DFT results

r2SCAN shifted to the HSE06 gap gives ScLi3P2 (P-3m1, no. 164) a computed absorption onset relative to the band gap of 1.29 eV, an E_onset (direct absorption, α = 10/μm) of 1.93 eV, a 589 nm absorption coefficient due to k-conserving transitions of 16 per μm and an ideal solar cell efficiency η (thickness L = 0.5 μm, direct absorption) of 3.2 %.
r2SCAN+rVV10 gives K2PtCl6-type ZrRb2Cl6 an average on-site force constant of Rb of 19 N/m, an average on-site force constant of Zr of 249 N/m and an average on-site force constant of Cl of 73 N/m.
DFT (r2SCAN) predicts that the 119Sn Mössbauer spectrum of Sr3In4Sn4 (Immm) has an average isomer shift relative to CaSnO3 or SnO2 of 2.24 mm/s.
HSE06 with spin–orbit coupling gives the SiGe (Ge content 71.875%)/SiGe (Ge content 50%) heterojunction grown on Si0.5Ge0.5(001) an electron barrier from Si0.28125Ge0.71875 into Si0.5Ge0.5 of -0.134 eV, a hole barrier from Si0.28125Ge0.71875 into Si0.5Ge0.5 of 0.232 eV, a computed energy gap of Si0.28125Ge0.71875 of 0.870 eV and a computed energy gap of Si0.5Ge0.5 of 0.968 eV.
DFT (r2SCAN) predicts that Zn2CuCa2As3 (P63/mmc, no. 194) has a root-mean-square displacement of Ca along one axis at 0 K of 0.052 Å, a root-mean-square displacement of Cu along one axis at 0 K of 0.047 Å, a root-mean-square displacement of Zn along one axis at 0 K of 0.048 Å and a root-mean-square displacement of As along one axis at 0 K of 0.042 Å.
DFT (r2SCAN) gives a pair made of titanium incorporated on the hafnium sublattice and tin incorporated on the hafnium sublattice in monoclinic HfO2 (P21/c, no. 14) a (0/1-) acceptor level above the valence band of 3.31 eV and a (1-/3-) transition level above the valence band of 3.92 eV.
DFT (r2SCAN) predicts that SnRhF6 (R-3) has a formation energy of -2.1 eV/atom.
DFT (r2SCAN) gives SnAg3Sr2 (Cm, no. 8) a B0 of 45 GPa.
DFT (PBEsol) predicts that Pt6Cd2Si (C2/m, no. 12) has a Voigt–Reuss–Hill shear modulus of 49.16 GPa, a VRH Young's modulus of 135.7 GPa, a polycrystalline Poisson's ratio ν (Hill average) of 0.380, a longitudinal sound speed in the polycrystalline material of 4.000 km s⁻¹, an isotropic aggregate VS of 1.761 km s⁻¹ and a θD from the mean sound velocity of 232.2 K.
DFT (r2SCAN) predicts that Mn2Fe (P-62m) has a net magnetic moment μ of 3.4 μB/atom.
DFT (r2SCAN) gives Ba8SrB6N12 (Pm-3m) a B0 of 68 GPa.
hybrid DFT (HSE06) predicts that BaCuHg2F8 (P-1) has a maximum absolute local magnetic moment on Cu (atomic-sphere integration) of 0.80 μ_B.